r2SCAN+rVV10 with HSE06 band edges run on cubic Ge (110) covered by tetragonal CuGaSe2 (110) (remark: this method missed its lab check) finished: CBO (CuGaSe2 − Ge) = -0.18 eV
HSE06 hybrid DFT run on cubic CdSe (100) covered by cubic CdS (100), lattice match 4 (remark: this method missed its lab check) finished: CBO (CdS − CdSe) = 0.20 eV